NaInGeS₄ in I-4 | PBEsol | conventional cell volume (Z = 2): 366.7 Å³
InSnSe₃ in R-3 | r2SCAN+rVV10 | conventional cell volume (hexagonal axes, Z = 6): 815.1 Å³
HfZrO₂ in P321 | CHGNet 0.3.0 (machine-learned potential) | conventional cell volume: 157.1 Å³ | number of formula units Z: 3 | volume per atom: 13.09 Å³
Ti₂PdAl₃ in R-3m | HSE12s | conventional cell volume (hexagonal axes): 282.7 Å³ | number of atoms in the cell: 18
Ta₂RuAu in P4/nmm | PBEsol | conventional cell volume: 131.5 Å³ | number of formula units Z: 2
NiGaSb in R-3m | r2SCAN | conventional cell volume (hexagonal axes, 18 atoms): 321.7 Å³ | volume per atom: 17.87 Å³
Mg4CdSnO6 in P-3m1 | PET-OMat-S (machine-learned potential) | conventional cell volume (12 atoms): 136.1 Å³
NbMo₂ in I4/mmm | PBEsol | conventional cell volume (6 atoms): 95.90 Å³ | volume per atom: 15.98 Å³
Ga₄PN₃ in P-43m | PET-MAD-S 1.6 (machine-learned potential) | conventional cell volume: 107.0 Å³ | number of formula units Z: 1 | volume per atom: 13.38 Å³
FeRu₃Cu₂Al₆ in I4mm | r2SCAN | conventional cell volume (Z = 2): 310.2 Å³ | volume per atom: 12.92 Å³
Na2Se in P63/mmc | PBE | conventional cell volume (6 atoms): 141.9 Å³ | volume per atom: 23.65 Å³
A15 Nb₃Ir | PBEsol | conventional cell volume: 133.5 Å³ | number of atoms in the cell: 8 | volume per atom: 16.69 Å³
YInN₂ in P-4m2 | PBE | conventional cell volume: 68.90 Å³ | number of formula units Z: 1
VW in Pm-3m | PBE | conventional cell volume: 29.33 Å³ | number of formula units Z: 1
ordered Zr₀.₅Ti₀.₅N in I4₁/amd | PET-OMAD-S (machine-learned potential) | conventional cell volume: 169.8 Å³ | number of atoms in the cell: 16 | volume per atom: 10.61 Å³
Ce₂BiO₂ in I4/mmm | r2SCAN | conventional cell volume: 212.9 Å³ | number of atoms in the cell: 10